{"formula": "Y₂NiZnO₆", "sg": "R-3", "xc": "HSE", "volume of the conventional unit cell (hexagonal axes) [Å³]": 321.2, "number of atoms in the cell": 30, "volume per atom [Å³]": 10.71}
{"formula": "BaB₆", "sg": "Pm-3m", "xc": "rev-vdW-DF2", "volume of the conventional unit cell (Z = 1) [Å³]": 77.07}
{"formula": "Au3Ge", "sg": "Imm2", "xc": "rMS-RPBEl", "volume of the conventional unit cell [Å³]": 143.3, "number of atoms in the cell": 8, "volume per atom [Å³]": 17.91}
{"formula": "NiIn₂S₄", "sg": "I-4", "xc": "GGA-PBEsol", "volume of the conventional unit cell [Å³]": 313.0, "number of atoms in the cell": 14}
{"formula": "K₃As", "sg": "P6/mmm", "xc": "HSE", "volume of the conventional unit cell (Z = 1) [Å³]": 200.9, "volume per atom [Å³]": 50.23}
{"formula": "AgZn₂InSe₄", "sg": "Pm", "xc": "PET-OMat-S (machine-learned potential)", "volume of the conventional unit cell (8 atoms) [Å³]": 210.3}
{"formula": "RbKHgTe", "sg": "F-43m", "xc": "GGA-PBEsol", "volume of the conventional unit cell (Z = 4) [Å³]": 574.8}
{"formula": "BaFCl", "sg": "P4/nmm", "xc": "GGA-PBEsol", "volume of the conventional unit cell (Z = 2) [Å³]": 134.9}
{"formula": "RuPt4", "sg": "R-3m", "xc": "r2SCAN+rVV10", "volume of the conventional unit cell (hexagonal axes) [Å³]": 221.6, "number of formula units Z": 3, "volume per atom [Å³]": 14.77}
{"formula": "SmPd₄In₃", "sg": "Im-3m", "xc": "r²SCAN", "volume of the conventional unit cell [Å³]": 301.3, "number of formula units Z": 2}
{"formula": "ScCr2Co", "sg": "F-43m", "xc": "r²SCAN", "volume of the conventional unit cell [Å³]": 237.9, "number of formula units Z": 4}
{"formula": "LaYO₃", "sg": "P2₁/m", "xc": "B3LYP", "volume of the conventional unit cell (10 atoms) [Å³]": 192.2}
{"formula": "Cs₂SnGeBr₄Cl₂", "sg": "Pmmm", "xc": "PBE+D3", "volume of the conventional unit cell [Å³]": 358.4, "number of formula units Z": 1}
{"formula": "TlNiO₃", "sg": "R3c", "xc": "PET-OMat-S (machine-learned potential)", "volume of the conventional unit cell (hexagonal axes) [Å³]": 345.3, "number of formula units Z": 6, "volume per atom [Å³]": 11.51}
{"formula": "GeS₂", "sg": "P2₁/c", "xc": "HSE06+D3", "volume of the conventional unit cell (Z = 4) [Å³]": 306.8}
{"formula": "ZrRuCoP₂", "sg": "I-4m2", "xc": "MS1", "volume of the conventional unit cell [Å³]": 135.1, "number of atoms in the cell": 10}
{"formula": "CsK₂MnCl₆", "sg": "P2₁/c", "xc": "r2SCAN+U+rVV10", "volume of the conventional unit cell [Å³]": 592.6, "number of atoms in the cell": 20, "volume per atom [Å³]": 29.63}
{"formula": "TiNbO₄", "sg": "Cmmm", "xc": "MACE-MPA-0 (machine-learned potential)", "volume of the conventional unit cell (Z = 2) [Å³]": 138.3, "volume per atom [Å³]": 11.52}
{"formula": "Sc₃AlO", "sg": "P6₃/mmc", "xc": "DFT-LDA", "volume of the conventional unit cell [Å³]": 160.9, "number of atoms in the cell": 10}
{"formula": "Ni2Ge3O8", "sg": "R-3m", "xc": "r2SCAN+U", "volume of the conventional unit cell (hexagonal axes) [Å³]": 421.2, "number of formula units Z": 3}
{"formula": "Mg₄ZnO₅", "sg": "Immm", "xc": "TM", "volume of the conventional unit cell [Å³]": 188.4, "number of formula units Z": 2}
{"formula": "TiVC₂", "sg": "R-3m", "xc": "PET-OMAD-S (machine-learned potential)", "volume of the conventional unit cell (hexagonal axes) [Å³]": 110.9, "number of formula units Z": 3, "volume per atom [Å³]": 9.240}
{"formula": "BaSWO₆", "sg": "P3", "xc": "SevenNet-0 (machine-learned potential)", "remark": "doubtful: it relaxed to a cell whose proportions differ from the given one's by over 8%", "volume of the conventional unit cell [Å³]": 146.4, "number of atoms in the cell": 9}
{"formula": "GdCo₂AsN", "sg": "Cmcm", "xc": "r²SCAN", "volume of the conventional unit cell (Z = 4) [Å³]": 270.8}